Cu2Mo2S5 (space group P21/c) / r2SCAN+rVV10 / volume of the unit cell (72 atoms): 1238 Å³
Al3B2P5 (space group I-4m2) / HSE06 / volume of the unit cell (20 atoms): 331.5 Å³
Ni3Fe (space group C2/m) / PET-OMat-S (machine-learned potential) / volume of the unit cell: 84.06 Å³ / number of atoms in the cell: 8
Pt3Au (space group R-3m) / r2SCAN / volume of the unit cell (hexagonal axes, 48 atoms): 758.4 Å³
CuBC4N4 (space group P-43m) / TM / volume of the unit cell (10 atoms): 157.7 Å³ / volume per atom: 15.77 Å³
C12H8N4O2 (space group C2/m) / HSE06+D3(BJ) / volume of the unit cell: 506.8 Å³ / number of atoms in the cell: 52
RbMnIO6 (space group P312) / r2SCAN / volume of the unit cell (9 atoms): 140.7 Å³
Ti3CN2 (space group P-3m1) / PBE / volume of the unit cell: 58.82 Å³ / number of atoms in the cell: 6
ordered CdS0.5Se0.5 (space group P1) / Stillinger-Weber (force field) / volume of the unit cell: 209.8 Å³ / number of atoms in the cell: 8
KCd2BO3F2 (space group R32) / SevenNet-l3i5 (machine-learned potential) / volume of the unit cell (hexagonal axes): 568.4 Å³ / number of formula units Z: 3 / volume per atom: 21.05 Å³
CsBiZnSe3 (space group P21/m) / r2SCAN+rVV10 / volume of the unit cell: 387.8 Å³ / number of atoms in the cell: 12
KAgPdO2 (space group Cmcm) / HSE06 / volume of the unit cell: 328.0 Å³ / number of atoms in the cell: 20
MnIrP (space group P-62m) / PBEsol / volume of the unit cell: 117.2 Å³ / number of formula units Z: 3
LaInS3 (space group Pnma) / PBEsol / volume of the unit cell (20 atoms): 456.1 Å³
Li2Pd2Sn (space group R3m) / r2SCAN / volume of the unit cell (hexagonal axes, Z = 12): 923.4 Å³
Li2H (space group P-3m1) / rev-vdW-DF2 / volume of the unit cell (Z = 1): 34.68 Å³ / volume per atom: 11.56 Å³